DFT results

L12 AuAg₃ by DFT (PBE) => unit cell volume 71.78 Å³, number of formula units Z 1
In1 Na1 Se2 (I4̄2d, #122) by DFT (PBEsol) => unit cell volume (Z = 4) 479.2 Å³, volume per atom 29.95 Å³